Task: estimate the r²SCAN result for Li2AcAlO4 (space group I-42m, tetragonal).
Answer: m_e* 0.47 m₀

Q: What does r2SCAN+rVV10 give for C21H36O8 (space group P1)?
A: The m_e* is 9.50 m₀.

Task: estimate the r2SCAN+U result for CaPaMo2O8 (space group I-4, tetragonal).
Answer: m_e* 6.30 m₀

Q: What does r2SCAN+U+rVV10 give for Rb2WBr2F4 (space group I4/mmm)?
A: The m_e* is 29.00 m₀.

Task: estimate the r2SCAN+rVV10 result for Ca3PbCl8 (space group R-3m, rhombohedral).
Answer: m_e* 1.60 m₀

Task: estimate the GGA-PBEsol result for CaOF (space group C2/m) (+3.6% biaxial strain in the (001) plane, other dimensions held).
Answer: m_e* 1.17 m₀

Q: What does r2SCAN+rVV10 give for BaLaMnTe4 (space group P21/m)?
A: The m_e* is 0.16 m₀.

Q: What does r2SCAN+rVV10 give for Cs3TlNp2Se6 (space group C2/m, monoclinic)?
A: The m_e* is 14.00 m₀.

Q: What does LAK give for Rb2SnBr2I2 (space group I4/mmm, tetragonal) (in the unit cell of Rb2GeBr2I2)?
A: The m_e* is 0.16 m₀.

Task: estimate the LDA result for carbon diselenide (space group P42/mnm, tetragonal).
Answer: m_e* 0.64 m₀

Task: estimate the r2SCAN+rVV10 result for Cs2YbBr2F2 (space group I4/mmm, tetragonal).
Answer: m_e* 0.37 m₀

Q: What does LDA give for K2AgLiTeSe (space group I212121, orthorhombic)?
A: The m_e* is 0.17 m₀.